{"compound": "Tl8TeCl6", "space_group": "R-3, no. 148", "method": "r²SCAN+rVV10", "V_zz(Te) [×10²¹ V/m²]": 15.6, "quadrupole asymmetry parameter for tellurium": 0.00, "V_zz(Cl) [×10²¹ V/m²]": -2.86, "quadrupole asymmetry parameter for chlorine": 0.85, "magnitude of the Cl quadrupole coupling constant [MHz]": 5.64, "highest NQR transition frequency for Cl [MHz]": 3.15}
{"compound": "ZrCaN2", "space_group": "R-3m, no. 166", "method": "derived from AMSET without the carriers' screening of phonons (r²SCAN's bands fitted to HSE06's, with spin-orbit coupling), and from the phonons' Boltzmann equation (r²SCAN)", "peak p-type ZT at 600 K with the lattice thermal conductivity scaled from 300 K": 0.066}